Computed values

Cd2ZnO3 in Imm2, (010) surface, ending in Cd over O by r²SCAN → occupied surface-state level above the bulk VBM 0.19 eV, scalar surface stress ½ Tr f (positive if tensile) -0.3 N/m
MgAlO(PO₄) in #14, (100) face, terminated by Mg over O by r²SCAN → occupied surface-state level above the bulk VBM 0.56 eV, offset of the empty surface band minimum below the bulk CBM 0.10 eV, scalar surface stress ½ Tr f (positive if tensile) 1.1 N/m
Cs₂LiCo(CN)₆ in #225, (110) face, terminated by 2 N over 2 C by r²SCAN → occupied surface-state level above the bulk VBM 0.47 eV, scalar surface stress ½ Tr f (positive if tensile) 0.1 N/m
stillwellite-type strontium borophosphate, (10-10) face, terminated by O (out of SrPO) over O, SrP (out of SrPO) and O by r²SCAN → occupied surface-state level above the bulk VBM 0.28 eV, offset of the empty surface band minimum below the bulk CBM 0.38 eV, scalar surface stress ½ Tr f (positive if tensile) 1.1 N/m